Q: What does r²SCAN give for Al2Ir2La (space group P4/nmm, No. 129)?
A: The Drude plasma frequency is 3.85 eV, the vF,rms is 5.12 ×10⁵ m/s, the ρλ is 17.5 ×10⁻¹⁶ Ω m², the lowest Drude plasma frequency is 3.32 eV, the maximum Drude plasma frequency is 4.08 eV and the ρλ along the most favorable axis is 15.3 ×10⁻¹⁶ Ω m².